[PBEsol, at the ground state's structure] La2YB3O9 (C2/c): estimated energy of the trivalent cerium 5d state below the bottom of the conduction band = 0.65 eV